Calculated properties

r2SCAN+rVV10 with HSE06 band edges predicts that interstitial H in Cd4TeSe2S in I-42m (in the growth that favours it most) has a defect formation energy ΔHD,q (q = +1, EF = EV) of 0.55 eV and a defect formation energy ΔHD,q (q = -1, EF = EV) of 3.37 eV.
r2SCAN with HSE06 band edges predicts that a Cu vacancy (V_Cu) in delafossite CuGaO2 in R-3m, no. 166 (optimal growth conditions for forming the defect) (remark: further charges may be stable) has a defect formation energy ΔHD,q (q = -1, EF = EV) of 1.91 eV.